Calculated properties

VTl2RbF6 in P2_1/c, No. 14
functional: r²SCAN+U
electrons per atom (filled shells, V 3d): 2.9
band centre from the valence band top (filled shells, V 3d): -2.30 eV
electrons per atom (filled shells, F 2p): 5.6
band centre from the valence band top (filled shells, F 2p): -4.62 eV

ZnPdNiZr in F-43m, No. 216
functional: r²SCAN
electrons per atom (filled shells, Zr 4d): 3.2
band centre from the Fermi level (filled shells, Zr 4d): -2.74 eV
electrons per atom (filled shells, Ni 3d): 8.9
band centre from the Fermi level (filled shells, Ni 3d): -1.88 eV
electrons per atom (filled shells, Pd 4d): 9.3
band centre from the Fermi level (filled shells, Pd 4d): -3.89 eV

Co2HfMg in P4/mmm, No. 123
functional: r²SCAN
electrons per atom (filled shells, Hf 5d): 3.4
band centre from the Fermi level (filled shells, Hf 5d): -2.31 eV
electrons per atom (filled shells, Co 3d): 8.0
band centre from the Fermi level (filled shells, Co 3d): -1.74 eV

Bi3Y10Sb3 in P-62m, No. 189
functional: r²SCAN+rVV10
electrons per atom (filled shells, Y 4d): 2.2
band centre from the Fermi level (filled shells, Y 4d): -1.94 eV
electrons per atom (filled shells, Bi 6s): 1.6
band centre from the Fermi level (filled shells, Bi 6s): -11.69 eV
electrons per atom (filled shells, Bi 6p): 3.7
band centre from the Fermi level (filled shells, Bi 6p): -3.22 eV

In4AuCa in Cmcm, No. 63
functional: r²SCAN
electrons per atom (filled shells, Au 5d): 9.6
band centre from the Fermi level (filled shells, Au 5d): -5.48 eV
electrons per atom (filled shells, In 5s): 1.2
band centre from the Fermi level (filled shells, In 5s): -5.57 eV
electrons per atom (filled shells, In 5p): 2.2
band centre from the Fermi level (filled shells, In 5p): -3.31 eV

TiYSi2O7 in C2, No. 5
functional: r²SCAN+U
electrons per atom (filled shells, Y 4d): 1.1
band centre from the valence band top (filled shells, Y 4d): -5.38 eV
electrons per atom (filled shells, Ti 3d): 2.0
band centre from the valence band top (filled shells, Ti 3d): -3.06 eV
electrons per atom (filled shells, Si 3p): 0.9
band centre from the valence band top (filled shells, Si 3p): -6.62 eV

CoSbAs in Pmn2_1, No. 31
functional: r²SCAN
electrons per atom (filled shells, As 4s): 1.7
band centre from the Fermi level (filled shells, As 4s): -11.06 eV
electrons per atom (filled shells, As 4p): 3.5
band centre from the Fermi level (filled shells, As 4p): -3.47 eV

Sn2SrGe2 in P-3m1, No. 164
functional: r²SCAN
electrons per atom (filled shells, Sn 5s): 1.5
band centre from the Fermi level (filled shells, Sn 5s): -7.28 eV
electrons per atom (filled shells, Sn 5p): 2.4
band centre from the Fermi level (filled shells, Sn 5p): -3.80 eV
electrons per atom (filled shells, Ge 4s): 1.6
band centre from the Fermi level (filled shells, Ge 4s): -8.54 eV

Ag2PtCa8 in C2/m, No. 12
functional: r²SCAN
electrons per atom (filled shells, Pt 5d): 9.5
band centre from the Fermi level (filled shells, Pt 5d): -2.99 eV
electrons per atom (filled shells, Ag 4d): 9.9
band centre from the Fermi level (filled shells, Ag 4d): -4.95 eV

pyrochlore Ru2Lu2O7
functional: r²SCAN
electrons per atom (filled shells, Lu 5d): 1.1
band centre from the valence band top (filled shells, Lu 5d): -4.83 eV
electrons per atom (filled shells, Lu 4f): 14
band centre from the valence band top (filled shells, Lu 4f): -3.73 eV
electrons per atom (filled shells, Ru 4d): 5.8
band centre from the valence band top (filled shells, Ru 4d): -3.65 eV

Nb3V8Al in P3m1
functional: r²SCAN
electrons per atom (filled shells, Nb 4d): 4.3
band centre from the Fermi level (filled shells, Nb 4d): -1.66 eV
electrons per atom (filled shells, V 3d): 4.0
band centre from the Fermi level (filled shells, V 3d): -1.39 eV
electrons per atom (filled shells, Al 3p): 2.6
band centre from the Fermi level (filled shells, Al 3p): -2.68 eV

InCoHf in P-62m, No. 189
functional: r²SCAN
electrons per atom (filled shells, In 5p): 2.5
band centre from the Fermi level (filled shells, In 5p): -2.98 eV

SnRuZrMg in F-43m, No. 216
functional: r²SCAN
electrons per atom (filled shells, Zr 4d): 3.4
band centre from the valence band top (filled shells, Zr 4d): -1.89 eV
electrons per atom (filled shells, Ru 4d): 7.6
band centre from the valence band top (filled shells, Ru 4d): -1.90 eV
electrons per atom (filled shells, Sn 5s): 1.3
band centre from the valence band top (filled shells, Sn 5s): -8.40 eV

IrNi4Co3 in C2/m, No. 12
functional: r²SCAN
electrons per atom (filled shells, Co 3d): 7.7
band centre from the Fermi level (filled shells, Co 3d): -2.87 eV
electrons per atom (filled shells, Ni 3d): 8.8
band centre from the Fermi level (filled shells, Ni 3d): -2.35 eV
electrons per atom (filled shells, Ir 5d): 8.0
band centre from the Fermi level (filled shells, Ir 5d): -3.90 eV

Ga8FeTb2 in P4/mmm, No. 123
functional: r²SCAN
electrons per atom (filled shells, Tb 5d): 2.6
band centre from the Fermi level (filled shells, Tb 5d): -2.84 eV
electrons per atom (filled shells, Fe 3d): 6.9
band centre from the Fermi level (filled shells, Fe 3d): -2.33 eV
electrons per atom (filled shells, Ga 4s): 1.1
band centre from the Fermi level (filled shells, Ga 4s): -6.36 eV

SrZnO2 in P3121
functional: r²SCAN
electrons per atom (filled shells, Zn 3d): 9.9
band centre from the valence band top (filled shells, Zn 3d): -4.58 eV
electrons per atom (filled shells, O 2p): 5.4
band centre from the valence band top (filled shells, O 2p): -1.82 eV